DFT results

Within r2SCAN, the neodymium magnesium germanide Nd4Mg7Ge6 in No. 12 is found to have an average Bader charge of Nd of 1.38 e, an average Bader charge of Mg of 1.48 e and an average Bader charge of Ge of -2.65 e.